With DFT (r2SCAN), we obtain for ScAuC (P63mc) a mass per unit volume of 9.299 g cm⁻³, a nearest-neighbor distance averaged over all atoms of 2.316 Å, a cell parameter a of 3.779 Å and a mean distance between the carbon site and the 10 closest atoms of 2.803 Å.

With DFT (PBE), we obtain for hexagonal Li3Ge (P-6m2, hexagonal) a mass per unit volume of 2.51 g cm⁻³, an atomization energy per atom of 2.48 eV atom⁻¹ and an electronic density of states at the Fermi level N(E_F) of 0.19 per eV per atom.

With DFT (PBEsol), we obtain for HfZr2C3 (I4/mmm) (on the lattice of HfTa2C3) a nearest-neighbor distance averaged over all atoms of 2.235 Å and a mean distance between the zirconium site and the 6 closest atoms of 2.248 Å.

Calculations on hexagonal Mg2Ni3Sn (P6_3/mmc, hexagonal) with DFT (r2SCAN) yield a mass per unit volume of 6.40 g cm⁻³, an atomization energy per atom of 3.66 eV atom⁻¹ and an electronic density of states at the Fermi level N(E_F) of 0.44 per eV per atom.